{"compound": "gold fluoride (AuF)", "space_group": "Fm-3m", "method": "PET-OMAD-S (machine-learned potential)", "volume of the conventional unit cell [Å³]": 120.4, "number of atoms in the cell": 8, "volume per atom [Å³]": 15.05}
{"compound": "Hf2Au3Ga3", "space_group": "Amm2", "method": "SevenNet-0 (machine-learned potential)", "remark": "doubtful: it relaxed to a cell whose proportions differ from the given one's by over 8%", "volume of the conventional unit cell (16 atoms) [Å³]": 287.2}